| Formula | Space group | Case | Method | Result |
|---|---|---|---|---|
| Nb3 Ni1 O24 P6 | P1, no. 1 | - | r2SCAN+U | hole mass 6° off the (010) normal 3.3 mₑ; hole effective mass mh* at 4° from [001] 8.3 mₑ; effective mass of holes at 5° to the a-axis 18 mₑ |
| Ca1 F2 | Pnma, no. 62 | Ca-site vacancy, in the growth environment that most promotes this defect | r2SCAN with HSE06 band edges | midgap formation energy -2.83 eV |